First-principles data

[r2SCAN+rVV10] AuCl₆Cs₂H (No. 139): conventional cell volume = 550.0 Å³, number of formula units Z = 2
[r²SCAN] P₁₂Ru₁₉Sm₅ (No. 189): conventional cell volume (36 atoms) = 539.6 Å³, volume per atom = 14.99 Å³
[r2SCAN+U+rVV10] WMoO6 (P-1): conventional cell volume = 202.2 Å³, number of formula units Z = 2
[HSE06+D3] As₄Mg₂SnTi (No. 121): conventional cell volume = 404.5 Å³, number of atoms in the cell = 16
[GGA-PBE] CrCuPb2Bi (P42/mnm): conventional cell volume (20 atoms) = 502.4 Å³
[vdW-DF-cx] Ca₂H₈PdPt (No. 12): conventional cell volume (Z = 2) = 250.9 Å³, volume per atom = 10.45 Å³
[r2SCAN+D3(BJ)-ATM] CuBiS (P1): conventional cell volume (Z = 2) = 140.0 Å³
[rVV10] CSi (No. 160): conventional cell volume (hexagonal axes, Z = 3) = 86.43 Å³
[PET-MAD-S 1.6 (machine-learned potential)] NaBeAs (F-43m): conventional cell volume = 197.0 Å³, number of atoms in the cell = 12
[GGA-PBEsol] Co₂Ni₃ (No. 139): conventional cell volume = 104.0 Å³, number of atoms in the cell = 10, volume per atom = 10.40 Å³
[GGA-PBE] Cr₃O₈Si (No. 47): conventional cell volume = 111.3 Å³, number of formula units Z = 1
[GGA-PBEsol] Ga₂In₃N₅ (No. 119): conventional cell volume = 274.7 Å³, number of formula units Z = 2
[r²SCAN] Sb₃Sc₅ (No. 193): conventional cell volume = 366.1 Å³, number of atoms in the cell = 16
[PET-MAD-S 1.6 (machine-learned potential)] Ge₃Sn (No. 156): conventional cell volume = 208.8 Å³, number of formula units Z = 2
[LDA] CaAgAs (P-6m2): conventional cell volume = 64.53 Å³, number of formula units Z = 1
[EAM (force field)] Mo₄Ta₃ (No. 107): conventional cell volume (14 atoms) = 231.4 Å³